Computed values

According to r2SCAN+rVV10 with HSE06 band edges, R-3m Sb2Te3(0001) on I41/amd CaCrO4(100) has a valence band offset ΔE_v (positive if lower in CaCrO4) of 3.29 eV and a conduction band offset ΔE_c (positive if lower in CaCrO4) of -0.0624 eV. According to r2SCAN meta-GGA, CaIrBO5 (space group P-1) has a shortest B–O bond length of 1.45 Å, a shortest Ir–O bond length of 1.87 Å and a shortest Ca–O bond length of 2.24 Å.